First-principles data

crystal	space group	theory	remark	total magnetic moment [μB per formula unit]
lithium silver aluminum telluride (LiAgAl2Te4)	I-4	r2SCAN+rVV10	-	0.00
VNiSb	P63/mmc	PBEsol+SOC	other calculations of this phase find no net moment	1.11
Li3CrP2O8	C2/m	PBE+U	other calculations of this phase find no net moment	3.00
La3YSb4Te4	P4mm	r2SCAN+rVV10	-	0.00